Calculated properties

DFT (r2SCAN) gives Ba5In4Te4S7 [Imm2] a powder d of 5.95 pm/V, a largest d with pump and harmonic polarised alike of 10.4 pm/V and a Miller ratio of 0.051 pm/V.

DFT (r2SCAN) gives Nd4O4Se3 [Amm2] a powder d of 27.3 pm/V, a largest d with pump and harmonic polarised alike of 48.7 pm/V and a Miller ratio of 0.109 pm/V.

DFT (r2SCAN) predicts that Na5WO4N [Cmc21] has a powder d of 1.03 pm/V, a largest d with pump and harmonic polarised alike of 1.65 pm/V and a Miller ratio of 0.129 pm/V.

DFT (r2SCAN) predicts that CdZn4Te4Se [Imm2] has a powder d of 42.0 pm/V, a largest d with pump and harmonic polarised alike of 59.5 pm/V and a Miller ratio of 0.149 pm/V.

DFT (r2SCAN) predicts that BiTeO4 [C2] has a powder d of 1.98 pm/V, a largest d with pump and harmonic polarised alike of 3.34 pm/V and a Miller ratio of 0.025 pm/V.